According to r2SCAN, Pr24Mg7Pt (P4/mmm, no. 123) (remark: 4f moments left out) has a net moment of 0.00 μB/formula unit.

According to r2SCAN, ZrO2 (P4_2/nmc, no. 137) has a net magnetic moment of 0.00 μB per formula unit.

According to r2SCAN, In2AsSe (P4/mmm, no. 123) has a total magnetic moment of 0.00 μB per formula unit.

At the r2SCAN level, MnB3 (R-3m, no. 166) shows a net moment per formula unit of 0.00 μB.

According to r2SCAN, NaSrNbVO6 (P2_1, no. 4) has a net moment m per formula unit of 0.00 Bohr magnetons.

At the r2SCAN level, cubic perovskite KFeF3 shows a magnetic moment of 0.00 μB/formula unit.

At the r2SCAN level, Ga2SiAs (P-4m2, no. 115) shows a total magnetic moment of 0.00 μB/formula unit.

According to r2SCAN, MnFeCo2 (P4/mmm, no. 123) has a total spin moment of 9.07 μB per formula unit.

At the r2SCAN level, V6FeIr (Pm-3, no. 200) shows a net moment m per formula unit of 0.00 Bohr magnetons.

According to r2SCAN, LiCu2As2 (I4/mmm) has a total magnetization of 0.00 μB per formula unit.

At the r2SCAN level, Mg11Zn4InS16 (I4/mmm, no. 139) shows a total spin moment of 0.00 μB per formula unit.

At the r2SCAN+U level, Mn2V3O8 (P31c, no. 159) (remark: the magnetic order is undecided) shows a magnetic moment of 13.0 μB per formula unit.

According to r2SCAN+U, β-Co2As2O7 (C2/m) has a total spin moment of 0.00 μB per formula unit.

At the PBE+U level, La2CoIrO6 (P2_1/c, no. 14) shows a magnetic moment of 2.0 μB/formula unit.

According to r2SCAN, Sr4Ta3VO12 (R-3, no. 148) has a total spin moment of 2.0 μB per formula unit.

At the r2SCAN+U level, Ba3LaTi4O12 (P4/mmm, no. 123) shows a total magnetic moment per formula unit of 1.0 μB.

At the r2SCAN level, LaTi4N6 (Cmcm, no. 63) shows a net moment of 0.00 μB/formula unit.

At the PBE+U level, Ag6V2O7 (P2/c, no. 13) shows a net magnetic moment of 0.00 μB/formula unit.

According to PBE, Ta6RhSn (Pm-3, no. 200) has a total magnetization of 0.00 μB per formula unit.

According to PBEsol, Co5Ni3Pt2 (Amm2, no. 38) (remark: another spin order may be lower) has a net magnetic moment of 11.53 μB per formula unit.

At the HSEsol level, Fe2Pt3 (Fdd2) shows a total magnetic moment of 8.11 μB/formula unit.

At the r2SCAN+rVV10 level, YPtSb (F-43m) shows a net magnetic moment of 0.00 μB per formula unit.

At the LDA level, Ba2LaRuO6 (R-3, no. 148) (remark: not the ground state) shows a magnetic moment of 2.90 μB/formula unit.

At the PBEsol level, Ru2Ir5Co5 (P3m1, no. 156) (remark: doubtful; another spin order may be lower) shows a total magnetic moment of 7.06 μB per formula unit.